DFT results

Calculations on face-centered cubic Zr with MACE-MPA-0 (machine-learned potential) yield a cell volume of 93.27 Å³ and a number of atoms in the cell of 4.
Calculations on orthorhombic Be2Ni2CoPa (space group Cmmm) with r2SCAN yield a cell volume (12 atoms) of 143.5 Å³.
Calculations on β-brass (ZnCu) with LDA yield a cell volume of 23.42 Å³ and a number of atoms in the cell of 2.
Calculations on cubic MoTiBa2O6 (space group Fm-3m) with PET-OMat-S (machine-learned potential) yield a cell volume of 545.1 Å³ and a number of atoms in the cell of 40.
With PBEsol, we obtain for tetragonal ZnHf2Mg (space group P4mm) a cell volume (4 atoms) of 77.70 Å³.
Calculations on monoclinic TiSi3O8 (space group C2) with PBEsol yield a cell volume (Z = 2) of 413.9 Å³ and a volume per atom of 17.25 Å³.
With r2SCAN, we obtain for tetragonal CaBa4Te5 (space group I4/mmm) a cell volume of 839.7 Å³, a number of atoms in the cell of 20 and a volume per atom of 41.98 Å³.
Calculations on FePtNi2 (space group Imma) with PBEsol yield a cell volume of 192.4 Å³ and a number of atoms in the cell of 16.